Ca5Ge2N6 [C2/c]
functional: the study of doping limits (r2SCAN, against HSE06's band edges)
CBM energy minus n-type Fermi-level pinning energy: 0.49 eV

Ca₂Ga₂Se₂S₃ [P3̄m1, trigonal]
functional: the study of doping limits (r2SCAN+rVV10, against HSE06's band edges)
CBM energy minus n-type Fermi-level pinning energy: -0.73 eV
p-type Fermi level limit above E_v: 0.30 eV

LiGeSbTe₃ [P3m1, trigonal]
functional: the study of doping limits (r2SCAN, against HSE06's band edges)
CBM energy minus n-type Fermi-level pinning energy: 1.074 eV
p-type Fermi level limit above E_v: 0.32 eV

spinel Lu₂MgSe₄
functional: the study of doping limits (r2SCAN, against HSE06's band edges)
CBM energy minus n-type Fermi-level pinning energy: -0.73 eV
p-type Fermi level limit above E_v: 0.02 eV
lower of the two doping limits, each measured into the gap from its band edge: -0.73 eV

WP₄O₁₂ [I4̄, tetragonal]
functional: the study of doping limits (r2SCAN, against HSE06's band edges)
CBM energy minus n-type Fermi-level pinning energy: 0.62 eV

Cu2MgSnTe4 [I-42m]
functional: the study of doping limits (r2SCAN, against HSE06's band edges)
CBM energy minus n-type Fermi-level pinning energy: 0.40 eV
p-type Fermi level limit above E_v: 0.05 eV
lower of the two doping limits, each measured into the gap from its band edge: 0.05 eV

MgHg₂Cd₂Te₅ [I4̄m2, tetragonal]
functional: the study of doping limits (r2SCAN+rVV10, against HSE06's band edges)
CBM energy minus n-type Fermi-level pinning energy: -0.11 eV
p-type Fermi level limit above E_v: -0.05 eV

CuMgInTe₃ [Cm, monoclinic]
functional: the study of doping limits (r2SCAN+rVV10, against HSE06's band edges)
CBM energy minus n-type Fermi-level pinning energy: 0.51 eV
p-type Fermi level limit above E_v: 0.24 eV